compound & space group & case & functional & median free path ℓ of the phonons that carry heat [nm] & median group velocity of heat-carrying phonons [km s⁻¹] & median τ$_{ph}$ (heat carriers) [ps] \\
\hline
orthorhombic BaIn$_2$Te$_2$S$_2$ & Cccm & at T = 300 K & r²SCAN+rVV10 & 23 & 1.6 & 14 \\